Simulation summary

Task: estimate the r2SCAN+U+rVV10 result for MgMn2Br6 (C2/m, #12).
Answer: shear modulus 11.9 GPa, Young's modulus 30.1 GPa, Poisson ratio 0.27, density 4.22 g/cm³, hydrostatic bulk modulus 19.3 GPa and universal anisotropy index 2.6

Task: estimate the r2SCAN result for Li4(O2)9 (P2_1/c, #14).
Answer: shear modulus 4.2 GPa, Young's modulus 11.2 GPa, Poisson ratio 0.34, density 1.68 g/cm³, hydrostatic bulk modulus 9.8 GPa and universal anisotropy index 6.4